Calculated properties

GGA-PBEsol run on Mg3Sc2 (R-3m) finished: lowest optical phonon at the zone centre (negative if imaginary) = 62.12 cm⁻¹
PBEsol+DMFT at 600 K with a fixed double counting run on CaNiPd₂ (P4/mmm), double counting: fixed, bands: pbesol, kelvin: 600 finished: magnetic ions' share of the states at the poorer edge of the gap by DMFT, taken as 0 if there is no gap or a wide band sets it = 0.00 %
PBEsol+D3(BJ) run on CClN (Pmmn), at 4.5 GPa finished: mean electron effective mass = 0.69 electron masses
r2SCAN+rVV10 run on La₂Y₃Se₄ (Immm) finished: net magnetic moment = 0.13 μB per atom
r²SCAN run on Sr₂Al₆O₁₁ (Pnnm) finished: mean Bader charge (Sr) = 1.66 e, mean Bader charge (Al) = 2.57 e, mean Bader charge (O) = -1.70 e
r2SCAN + SOC run on CuCrZrS₄ (Imma) finished: magnetic anisotropy constant = 0.036 MJ/m³
PET-OMat-S (machine-learned potential) run on W (Pm-3n), +0.75% biaxial strain in the (001) plane finished: lowest optical phonon at the zone centre (negative if imaginary) = 96.74 cm⁻¹
r2SCAN shifted to the HSE06 gap run on K₂Na₃TlO₄ (Pnnm) finished: onset of direct absorption at 1 per μm = 2.79 eV, computed onset above band gap = 0.03 eV, onset of direct absorption at 10 per μm = 3.26 eV, direct absorption at 589 nm = 0.00 per μm, efficiency of an ideal solar cell 0.5 μm thick by direct absorption = 7.3 %